Simulation summary

Within DFT (r2SCAN), Pd5Se [C2/m] is found to have a density of 10.98 g cm⁻³, an energy relative to the most stable decomposition products of 48 meV per atom, a crystal binding energy relative to isolated atoms of 3.93 eV per atom and a DOS at E$_{F}$ of 0.81 per eV per atom.

FeNiIr$_{6}$ [P4/mmm] was studied in r²SCAN with spin–orbit coupling, where its spin magnetization μ₀M equals 0.23 T.